DFT results

Crystal; Symmetry; Functional; Chlorine K-edge XANES linear dichroic signal [Mb]; Bethe-Salpeter exciton binding energy Eb of the first Cl 1s absorption peak [eV]
Ba3PbCl4F4; P4mm, No. 99; BSE on r2SCAN; 0.30; 0.8